DFT results

Q: What does r²SCAN+rVV10 give for Np3AgTl2S8 (Cm)?
A: The V/N is 28.2 Å³/atom.